1. NiCo<sub>2</sub>Ta [No. 123]: r2SCAN density of states within about 0.2 eV of the Fermi level 0.287 states/eV per atom, mean Fermi velocity 3.549 10⁵ m/s, spin polarisation near the Fermi level -84.77 %, largest spin moment on one atom 0.619 μB
2. TiTl<sub>2</sub>F<sub>6</sub> [No. 164]: r2SCAN electron density of states mass 16 m_e, effective density of conduction states at 300 K 1.5e+21 per cm³, distance to the next conduction band 0.00 eV, hole mass 1.8 m_e, hole density of states mass 4.6 m_e, effective density of valence states at 300 K 2.5e+20 per cm³
3. BiBeF5 [C2/c]: r2SCAN quadrupole coupling size (Be) 0.081 MHz, highest NQR line (Be) 0.041 MHz
4. Pt<sub>3</sub>Rh<sub>4</sub>Mo [No. 139]: r2SCAN electrons per atom (filled shells, Mo 4d) 5.0, band centre from the Fermi level (filled shells, Mo 4d) -3.67 eV, electrons per atom (filled shells, Rh 4d) 8.2, band centre from the Fermi level (filled shells, Rh 4d) -3.05 eV, electrons per atom (filled shells, Pt 5d) 8.8, band centre from the Fermi level (filled shells, Pt 5d) -3.96 eV
5. La2Ru2In3 [P-1]: r2SCAN (remark: metallic, and in good metals electrons carry most of the heat) bulk over shear modulus 2.31, longitudinal sound speed 3.87 km/s, transverse sound speed 2.03 km/s, mean sound speed 2.27 km/s, Debye temperature 236 K, minimum lattice thermal conductivity 0.54 W/(m K)
6. Ga<sub>2</sub>Mg<sub>3</sub>La<sub>2</sub> [No. 12]: r2SCAN field gradient Vzz (La) 7.27 ×10²¹ V/m², field gradient's asymmetry (La) 0.97, quadrupole coupling size (La) 36.2 MHz, highest NQR line (La) 6.98 MHz, field gradient Vzz (Ga) 8.95 ×10²¹ V/m², field gradient's asymmetry (Ga) 0.04
7. (Fe<sub>x</sub>In<sub>1−x</sub>)<sub>2</sub>O<sub>3</sub> (x = 0.125) [No. 167], random substitutional alloy: r²SCAN+U formation energy -1.87 eV per atom
8. Zr6SnTe [Pm-3]: r2SCAN states at the Fermi level per eV per atom of its element (Zr 4d) 1.30, states at the Fermi level per eV per atom of its element (Sn 5s) 0.019, states at the Fermi level per eV per atom of its element (Sn 5p) 0.26, states at the Fermi level per eV per atom of its element (Te 5s) 0.027, states at the Fermi level per eV per atom of its element (Te 5p) 0.10